{"formula": "OsGaTl", "sg": "I4mm", "xc": "PBEsol", "volume of the unit cell (6 atoms) [Å³]": 104.1, "volume per atom [Å³]": 17.34}
{"formula": "xenon (Xe)", "sg": "Fm-3m, no. 225", "xc": "rVV10", "cell volume V (4 atoms) [Å³]": 216.7}
{"formula": "Zr3Mo13", "sg": "Amm2", "xc": "r2SCAN", "cell volume (Z = 2) [Å³]": 530.2, "volume per atom [Å³]": 16.57}
{"formula": "Mn5B2As", "sg": "I4/mcm", "xc": "PBE", "volume of the conventional unit cell [Å³]": 332.2, "number of formula units Z": 4}
{"formula": "Mg3Al2Si3O12", "sg": "Ia-3d", "xc": "r2SCANh", "conventional cell volume [Å³]": 1490, "number of atoms in the cell": 160}
{"formula": "Sc2SeTe2", "sg": "R-3m, no. 166", "xc": "LDA", "cell volume V (hexagonal axes, 15 atoms) [Å³]": 380.8, "volume per atom [Å³]": 25.39}
{"formula": "Ag3CuO2", "sg": "R-3m", "xc": "r2SCAN+U", "conventional cell volume (hexagonal axes, Z = 3) [Å³]": 298.4}
{"formula": "TaPO5", "sg": "P4/nmm", "xc": "optB88-vdW", "cell volume V (14 atoms) [Å³]": 168.0}
{"formula": "AuLa2MnN", "sg": "P4/mmm, no. 123", "xc": "r2SCAN", "volume of the conventional unit cell (Z = 1) [Å³]": 107.2, "volume per atom [Å³]": 21.44}
{"formula": "Cd4PbS5", "sg": "Imm2, no. 44", "xc": "PBEsol", "conventional cell volume (Z = 2) [Å³]": 529.9}
{"formula": "BePS4Sc3", "sg": "P-43m, no. 215", "xc": "PET-OMat-S (machine-learned potential)", "unit cell volume [Å³]": 179.1, "number of atoms in the cell": 9, "volume per atom [Å³]": 19.89}
{"formula": "BeCd6Te7", "sg": "R3, no. 146", "xc": "PBEsol", "remark": "doubtful", "unit cell volume (hexagonal axes, Z = 3) [Å³]": 1335}
{"formula": "lithium tetrafluoroborate (LiBF4)", "sg": "Pmn21, no. 31", "xc": "PBEsol", "unit cell volume [Å³]": 120.8, "number of formula units Z": 2, "volume per atom [Å³]": 10.07}
{"formula": "MgCdGeO4", "sg": "Pnma", "xc": "HSE06", "cell volume (Z = 4) [Å³]": 349.2}
{"formula": "tetragonal SrTiO3", "sg": "I4/mcm", "xc": "r2SCAN", "unit cell volume [Å³]": 239.5, "number of formula units Z": 4}
{"formula": "ScMg3Pd3", "sg": "R3m", "xc": "r2SCAN", "unit cell volume (hexagonal axes, 21 atoms) [Å³]": 380.3, "volume per atom [Å³]": 18.11}
{"formula": "La2CuGe2", "sg": "C2/m", "xc": "r2SCAN", "volume of the conventional unit cell [Å³]": 476.2, "number of atoms in the cell": 20}
{"formula": "Al2NbPt", "sg": "Fm-3m, no. 225", "xc": "PBE", "cell volume (Z = 4) [Å³]": 250.2, "volume per atom [Å³]": 15.64}
{"formula": "antiperovskite NSbSr3", "xc": "r2SCAN+rVV10", "volume of the conventional unit cell (Z = 1) [Å³]": 137.6}
{"formula": "Se4VZr", "sg": "Pc, no. 7", "xc": "MACE-MPA-0 (machine-learned potential)", "cell volume (12 atoms) [Å³]": 259.9}
{"formula": "TaTiW2", "sg": "Fm-3m", "xc": "PBEsol", "unit cell volume (16 atoms) [Å³]": 257.0}
{"formula": "Hg2SSe", "sg": "R3m", "xc": "PBEsol", "remark": "doubtful", "volume of the conventional unit cell (hexagonal axes) [Å³]": 326.8, "number of formula units Z": 3}
{"formula": "NaTmO2", "sg": "R-3m", "xc": "r2SCAN", "conventional cell volume (hexagonal axes) [Å³]": 157.7, "number of atoms in the cell": 12}
{"formula": "CsFeSe2", "sg": "Immm, no. 71", "xc": "r2SCAN", "volume of the conventional unit cell (16 atoms) [Å³]": 527.5}